Computed values

Cr3NRh (space group Pm-3m) was studied in r2SCAN, where its scattering efficiency of the strongest Raman line equals 0 ×10⁻⁹ per cm per sr and its Raman efficiency summed over all modes equals 0 ×10⁻⁹ per cm per sr.